Computed values

r2SCAN+rVV10 predicts that I-42d SiO2(100) on R-3 BaSnF6(01-12) has a minimum distance across the interface d_min of 1.60 Å.
PBEsol+SOC predicts that tetragonal Ti-Ag-Pt compound TiAg2Pt (P4/mmm) has a DOS within ~0.2 eV of EF of 1.072 states/eV per atom, a maximum local spin moment of 0.663 μB and a maximum absolute site-resolved orbital moment m_orb of 0.023 μB.
DFT-r2SCAN gives orthorhombic Mg-Au-Al compound Mg3Au4Al4 (Immm) a small-sphere absorption in water over the 400–700 nm range of 17 μm²/μm³ and a small-sphere absorption in water over the 700–1350 nm range of 2.9 μm²/μm³.
BLYP gives orthorhombic hafnium cobalt silicide (HfCoSi) (Pnma) (+1.2% equibiaxial strain in (001)) a DOS within ~0.4 eV of EF of 0.686 states/eV per atom.
r2SCAN with HSE06 band edges predicts that a native As interstitial (As(i)) in tetragonal As1 La1 O4 (I4_1/a) (defect formation energy minimized over growth conditions) has an energy of defect formation with the Fermi level at the gap centre of 4.43 eV.
r2SCAN+SOC gives orthorhombic Mn1 O8 Sb1 Ti2 (Cmmm) a mL(Mn) with the spin axis along [0.03 1 0] of -0.026 μB.
r2SCAN-L predicts that Zr substituting for Hf in HfNb3WC5 (R3m) (1 in 4) (remark: doubtful: the cells may differ in a second way, such as a distortion that only some of them made, so their differences needn't come from the stated change) has a DOS within ~0.4 eV of EF of 0.340 states/eV per atom.
DFT-r2SCAN predicts that tetragonal Ba1 Cu1 F1 Te1 (P4/nmm) has an electron effective mass for density of states calculations of 0.44 mₑ, an effective DOS Nc (T = 300 K) of 7.2e+18 per cm³, a spacing of the two lowest CBs of 0.74 eV, an effective mass of holes of 0.77 mₑ, a hole DOS mass mdh of 2.9 mₑ and an effective density of states in the valence band at room temperature of 1.2e+20 per cm³.
r2SCAN+rVV10 gives Cs3Mg2PuCl9 (P-3m1) an electron effective mass for density of states calculations of 0.25 mₑ, an effective DOS Nc (T = 300 K) of 3.2e+18 per cm³, an energy distance to the next-lowest conduction band with the same spin orientation of 0.20 eV, an exchange splitting between the conduction band minima of the two spin channels of 0.20 eV, a hole DOS mass mdh of 14 mₑ and an effective density of states in the valence band at room temperature of 1.3e+21 per cm³.
DFT-r2SCAN predicts that Hg at the Ga position (HgGa) in hexagonal YGaO3 (P6_3cm) (sublattice concentration 1/6) has a unit cell dimension a of 6.129 Å, a unit cell dimension c of 11.69 Å, a mean distance between the dopant and its 5 nearest neighbours of 2.226 Å and a per-atom volume change ΔV/V0 of 3.144 %.
DFT-r2SCAN gives orthorhombic platinum copper germanide (Pt5Cu2Ge) (Pbam) a N_5d(EF) of Pt in states/(eV·Pt atom) of 0.68, a N_3d(EF) of Cu in states/(eV·Cu atom) of 0.36, a N_4s(EF) of Ge in states/(eV·Ge atom) of 0.071 and a N_4p(EF) of Ge in states/(eV·Ge atom) of 0.35.
DFT-HSE06 predicts that triclinic cerium titanium oxide (CeTi2O5) (P-1) has a calculated smallest direct gap of 0.89 eV.